Simulation summary

Calculations on C10H16Cl5Cu3N4Se2 (C2/c) with r²SCAN+rVV10 yield a hole mass (at 16° from [101]) of 1.3 m_e and a hole mass (at 8° from [10−1]) of 3.2 m_e.
Calculations on MoNpNiO6 (P-31c) with r²SCAN+U yield a hole mass (in the ab plane) of 3.4 m_e and a hole mass (along c) of 1.3 m_e.
Calculations on cadmium telluride (CdTe) (P4_2/mnm) with r²SCAN+rVV10 yield a hole mass (in the ab plane) of 0.92 m_e and a hole mass (along c) of 1.0 m_e. In the lab, CdTe (F-43m) shows a hole mass of 0.63 m_e. In the lab, CdTe (zincblende, F-43m) shows a hole mass of 0.63 m_e (300 K).
With r²SCAN+rVV10, we obtain for W2TeSe3 (P3m1) a hole mass (in the ab plane) of 0.84 m_e and a hole mass (along c) of 2.3 m_e.
Calculations on GeOSe (Cc) with r²SCAN yield a hole mass (at 5° from the normal to the ab plane) of 0.85 m_e, a hole mass (along b) of 1.1 m_e and a hole mass (at 5° from a) of 2.2 m_e.
With r²SCAN+U, we obtain for FeW3P6O24 (P1) a hole mass (at 20° from the normal to the ac plane) of 9.2 m_e, a hole mass (at 19° from a) of 20 m_e and a hole mass (at 22° from the normal to the ab plane) of 24 m_e.
Calculations on K2SiSeS2 (C2/m) with r²SCAN+rVV10 yield a hole mass (along b) of 1.5 m_e, a hole mass (at 19° from the normal to the ab plane) of 1.7 m_e and a hole mass (at 19° from a) of 7.5 m_e.
Calculations on WFeBa2O6 (Immm) with r²SCAN+U yield a hole mass (along c) of 2.7 m_e, a hole mass (along a) of 5.5 m_e and a hole mass (along b) of 8.0 m_e.
With r²SCAN+U+rVV10, we obtain for Na2InVCl6 (P1) a hole mass (at 10° from the normal to the bc plane) of 1.9 m_e, a hole mass (at 16° from [01−1]) of 2.6 m_e and a hole mass (at 15° from b) of 6.2 m_e.
Calculations on C6H11Cl3O2 (P2_1) with r²SCAN+rVV10 yield a hole mass (along b) of 11 m_e, a hole mass (at 18° from a) of 14 m_e and a hole mass (at 18° from the normal to the ab plane) of 29 m_e.
With r²SCAN, we obtain for TaCr3Ag2S8 (Pmna) a hole mass (along b) of 0.32 m_e, a hole mass (along c) of 0.94 m_e and a hole mass (along a) of 2.3 m_e.
With r²SCAN, we obtain for Mg3SiO4F2 norbergite a hole mass (along a) of 2.4 m_e, a hole mass (along b) of 3.6 m_e and a hole mass (along c) of 14 m_e.